Q: What does PBEsol+DMFT give for Mn3Co3Ni (I4mm) (remark: not the ground state)?
A: The computed band gap is 0.00 eV.

Task: estimate the DFT-r2SCAN result for Sc5Cu4Ga (P4/mmm).
Answer: unscreened Drude ħω_p 4.51 eV, minimum unscreened plasma energy over polarizations 3.77 eV, lowest volume plasmon energy Ep 13.27 eV, LSPR quality factor −ε′/ε″ (λ = 633 nm) 0.16, solar absorptance of an opaque sample 45 % and T_lum (film thickness 10 nm) 40 %

Q: What does r2SCAN+rVV10 give for Sn3Bi8 (P-1)?
A: The shortest Sn–Bi bond length is 3.10 Å, the Sn–Sn nearest-neighbor distance is 3.11 Å and the Bi–Bi nearest-neighbor distance is 3.12 Å.

Q: What does DFT-r2SCAN give for Na2RuH2F8 (C2/m)?
A: The magnitude of CQ(Ru) is 250 MHz, the highest-frequency Ru NQR line is 72.8 MHz, the EFG tensor eigenvalue Vzz for H is 3.22 ×10²¹ V/m², the quadrupole asymmetry parameter for hydrogen is 0.00, the magnitude of CQ(H) is 0.223 MHz and the highest-frequency H NQR line is 0.167 MHz.